Computed values

GGA-PBEsol gives cubic Rh2ZnGe (No. 225) a resistivity at 300 K of 13.0 μΩ cm.
r2SCAN+rVV10 gives monoclinic SrGeS3 (No. 12) a distance to the next valence band of 0.51 eV.
r2SCAN+rVV10 predicts that a rhombohedral BaTiF6(11-20)/tetragonal CuAlS2(101) stack has a work of separation of 0.382 J/m², a shortest distance across of 1.78 Å and an interface dipole of -1.24 eV.
SG4 gives hexagonal Hf4AlC2Se (No. 187) (+0.75% (0001) biaxial strain) a volume of 16.0 Å³/atom.
r2SCAN+rVV10 shifted to the HSE06 gap gives Rb2DyTmSe4 (P2/m) a refractive index at 589 nm (perpendicular to the ab plane) of 2.31, a refractive index at 589 nm (along b) of 2.45 and a refractive index at 589 nm (along a) of 2.45.
EAM (force field) predicts that a (110) slab of tetragonal WMo9 (No. 123) (8.9 Å thick film) has a surface energy of 2.20 J/m2.
r²SCAN predicts that Rh4Cu5 (I4/mmm) has a formation energy of 0.07 eV/atom.
r2SCAN+rVV10 with HSE06 band edges predicts that C incorporated on the As sublattice (C(As)) in orthorhombic SrCaMgSbAs (No. 36) (in the growth environment that most promotes this defect) has a formation energy with Fermi level in mid gap of 2.32 eV.
r2SCAN+rVV10 predicts that monoclinic C11H8O3 (No. 15) has a nearest neighbours (C–H) of 1.08 Å and a nearest neighbours (C–O) of 1.21 Å.
r²SCAN gives tetragonal CaMn2Si2C (No. 123) a density of 4.21 g/cm³.
r2SCAN+rVV10 predicts that tetragonal PbGe5 (No. 115) has a density of states within about 0.4 eV of the Fermi level of 0.100 states/eV per atom.
r2SCAN+rVV10 predicts that monoclinic LiGa(NH2)4 (No. 4) has an elastic constant (C44) of 11.5 GPa, an elastic constant (C55) of 7.1 GPa, an elastic constant (C66) of 12.6 GPa, an elastic constant (C15) of 4.9 GPa, an elastic constant (C25) of -0.3 GPa and an elastic constant (C35) of -0.7 GPa.